crystal; space group; case; method; remark; result; experiment
ordered Mg₀.₂₅Zn₀.₇₅O; Cm; -; DFT-PBEsol; -; directionally averaged hole effective mass (harmonic mean) 0.644 mₑ; -
YPdAu₂; Pmmn; -; DFT-r2SCAN; metallic, and in good metals electrons carry most of the heat; "bulk-to-shear modulus ratio 3.07; longitudinal wave velocity 3.73 km/s; speed of sound (transverse waves) 1.78 km/s; mean sound speed 2.00 km/s; Debye temperature 224 K; amorphous limit of the lattice thermal conductivity 0.57 W/mK"; -
Rb2Pt(SeO3)2; C2/m; -; r2SCAN+rVV10; -; "energy above the convex hull 101 meV/atom; cohesive energy 3.90 eV per atom; density ρ 5.13 g cm⁻³; energy of formation including the spin-orbit interaction -1.148 eV per atom"; -
Ca₂TiSnSi₂O₁₀; P1̄; Sn vacancy defect; DFT-HSE06; -; "transition level (+4/+3) below E_c 4.49 eV; triple donor level (+3/+2) above E_v 1.12 eV; triple donor level (+3/+2) below E_c 3.93 eV; double donor level (+2/+1) above E_v 1.46 eV; double donor level (+2/+1) below E_c 3.59 eV"; -
Hf₂ZrPd₄P₄; Pm; -; DFT-r2SCAN; -; "5d orbital population per Hf atom (occupied states) 3.0; DOS-weighted average of E − E_F over occupied Hf 5d states -3.41 eV; 4d orbital population per Zr atom (occupied states) 3.1; DOS-weighted average of E − E_F over occupied Zr 4d states -3.26 eV; 4d orbital population per Pd atom (occupied states) 9.2; DOS-weighted average of E − E_F over occupied Pd 4d states -4.00 eV"; -
C₁₄H₁₇IO₃; P1̄; -; r2SCAN+rVV10; -; cell volume per atom 10 Å^3/atom; -
Al₂SeO₆; Pnnm; -; DFT-r2SCAN; -; specific isochoric heat capacity c_v at T = 298 K 0.625 kJ/(kg K); -
RuOs₃; Pmmn; single copper impurity atom; DFT-r2SCAN; -; "Cu solution energy E_sol 1.28 eV; enthalpy of solution of Cu at saturation 1.28 eV; Cu-induced volume change per dopant atom -1.4 Å³; change in heat of solution ΔH_sol on going from the elemental reference to saturation 0.00 eV"; -
Ca₂Ir₄CuGe₃; P4̄m2; -; DFT-r2SCAN; -; bulk modulus B_0 152 GPa; -
Fe2CrTi3(PO4)6; P1; -; r2SCAN+U; -; heat of formation -2.6 eV per atom; -
TlAmMo₂O₈; P4/nnc; -; DFT-r2SCAN; -; magnetic moment per atom 0.5 μB/atom; -
BaRh3Si2; Imma; -; DFT-r2SCAN; -; "interband ε_2 at 0.5 eV 37; interband ε_2 at 0.75 eV 13; interband ε_2 at 1 eV 14; interband ε_2 at 1.25 eV 17; interband ε_2 at 1.5 eV 19; interband ε_2 at 2 eV 17"; -
Cu₄SiGeTe₆; Cm; (100) biaxial strain, ε = -2.4%; DFT-PBEsol; -; theoretical energy gap 0.0 eV; -
C₁₂H₂AgBr₂N₄; P1̄; p-type transport; HSE06+SOC; -; "Seebeck coefficient α for a doping density of 1e+18/cm³ at room temperature 643 μV/K; Seebeck coefficient α for a doping density of 1e+19/cm³ at room temperature 445 μV/K; Seebeck coefficient α for a doping density of 1e+20/cm³ at room temperature 250 μV/K; Seebeck coefficient α for a doping density of 1e+21/cm³ at room temperature 64 μV/K"; -
Co(VO)₂(PO₄)₂; P2₁/c; (010)-oriented surface, outermost layer O, subsurface V, from the bulk band edges; DFT-HSE06; -; E_vac − E_CBM 5.6 eV; -
Sr₃Pt₄Ga₄; Immm; -; DFT-r2SCAN; -; "spectral reflectance R(λ) at 450 nm 49 %; spectral reflectance R(λ) at 550 nm 58 %; spectral reflectance R(λ) at 633 nm 58 %; spectral reflectance R(λ) at 650 nm 57 %"; -
BaY2Pt9; R-3m; -; DFT-r2SCAN; -; avg. Im ε_inter for λ from 800 to 2500 nm 42; -
Sr₈Rh₅; Pm3̄m; -; DFT-r2SCAN; -; "real dielectric function ε_1(633 nm) -5.6; imaginary dielectric function ε_2(633 nm) 12"; -
W5P4; I4/m; -; DFT-r2SCAN; -; theoretical energy gap including spin-orbit interaction 0.00 eV; -
Cu2P2O7; P-1; -; r2SCAN+rVV10; -; "G-modulus 34 GPa; Young's modulus of elasticity 88.3 GPa"; -
α-quartz BeF2; P3121; electrons; r2SCAN+SOC; -; "peak relaxation-time-normalized power factor at room temperature 3.4 ×10¹⁰ W/(m K² s); peak relaxation-time-normalized power factor at 600 K 9.5 ×10¹⁰ W/(m K² s); peak relaxation-time-normalized power factor at 900 K 17 ×10¹⁰ W/(m K² s)"; -
Rb₂CeY₂S₆; C2/m; -; r2SCAN+SOC; -; "magnitude of the valence-band spin splitting 0.00 meV; valence-band spin-splitting constant 0.00 eV Å; conduction-band spin splitting 0.00 meV; spin-splitting coefficient α for conduction electrons 0.00 eV Å"; -
Ni3Sn-type Mg₀.₇₅Cd₀.₂₅; -; -; DFT (LDA); -; "sound velocity, longitudinal 4.60 km/s; v_T 2.53 km/s; Debye temperature 307 K"; Debye temperature 290 K (calorimetric, low-temperature limit)
CaRhZnSi2; I-4m2; -; DFT-r2SCAN; -; "distance between nearest silicon atoms 2.40 Å; nearest-neighbour Rh–Si distance 2.44 Å; nearest-neighbour Zn–Si distance 2.44 Å; nearest-neighbour Ca–Si distance 3.12 Å"; -